Calculated properties

With r2SCAN+rVV10 with HSE06 band edges, we obtain for Al on Ti's site in Ba2TiS4 (P21/m) an E(0/-) - E<sub>VBM</sub> of 1.16 eV and an E<sub>CBM</sub> - E(0/-) of 2.15 eV.
Calculations on a substitutional Sn impurity at the As site in orthorhombic Ca<sub>4</sub>As<sub>3</sub> (Pbam, orthorhombic) (4f site at (0, 0.5, 0.12)) with DD-RSH-CAM (remark: further charges may be stable) yield an E(0/-) - E<sub>VBM</sub> of 0.26 eV and an E<sub>CBM</sub> - E(0/-) of 0.98 eV.
Calculations on a substitutional N impurity at the S site in stannite Cu₂GeS₄Zn (I-42m) with r2SCAN with HSE06 band edges yield an E(0/-) - E<sub>VBM</sub> of 0.76 eV and an E<sub>CBM</sub> - E(0/-) of 0.88 eV.
With r2SCAN with HSE06 band edges, we obtain for a substitutional N impurity at the S site in orthorhombic Cu<sub>2</sub>CdSnSe<sub>2</sub>S<sub>2</sub> (Fmm2, orthorhombic) an E(0/-) - E<sub>VBM</sub> of 0.05 eV and an E<sub>CBM</sub> - E(0/-) of 0.81 eV.
With DD-RSH-CAM, we obtain for an interstitial H atom in tetragonal MgGeP<sub>2</sub> (I-42d, tetragonal) an E(+/-) - E<sub>VBM</sub> of 1.66 eV and an E<sub>CBM</sub> - E(+/-) of 0.57 eV.
Calculations on interstitial Na in Na14Cd2O9 (P-3) with r2SCAN with HSE06 band edges yield an E(+/0) - E<sub>VBM</sub> of 2.79 eV and an E<sub>CBM</sub> - E(+/0) of 0.09 eV.
With HSE06, we obtain for O on N's site in MgCN2 (R-3m) (remark: further charges may be stable) an E(+/-) - E<sub>VBM</sub> of 3.11 eV, an E<sub>CBM</sub> - E(+/-) of 1.97 eV, an E(-/2-) - E<sub>VBM</sub> of 4.57 eV, an E<sub>CBM</sub> - E(-/2-) of 0.51 eV, an E(2-/3-) - E<sub>VBM</sub> of 5.01 eV and an E<sub>CBM</sub> - E(2-/3-) of 0.07 eV.
With r2SCAN+rVV10 with HSE06 band edges, we obtain for interstitial Cd in orthorhombic HgCdS<sub>2</sub> (Pmn2<sub>1</sub>, orthorhombic) (remark: further charges may be stable) an E(2+/+) - E<sub>VBM</sub> of 1.21 eV, an E<sub>CBM</sub> - E(2+/+) of 0.03 eV, an E(+/0) - E<sub>VBM</sub> of 1.23 eV and an E<sub>CBM</sub> - E(+/0) of 0.01 eV.